Simulation summary

Formula, Space group, Method, Remark, Result
monoclinic Te8S, C2, r2SCAN+rVV10, -, ρ_calc 5.87 g/cm^3; energy above the lowest-energy combination of other phases 15 meV per atom; cohesive energy 2.55 eV per atom
amorphous hafnium niobium oxide (Nb/(Hf+Nb) = 0.23), -, r2SCAN+rVV10, a learned potential made the glass, density d 8.18 g/cm^3
rhombohedral Ba2ZrTeO6, R3m, r2SCAN, -, ρ_calc 6.27 g/cm^3; cohesive energy 5.60 eV per atom
tetragonal LiBaSH, P4/nmm, r2SCAN, -, ρ_calc 3.452 g/cm^3; average distance from each atom to its closest neighbor 2.511 angstrom; lattice parameter a 4.383 angstrom; lattice parameter c 8.883 angstrom; average distance from the S site to its first coordination shell 2.365 angstrom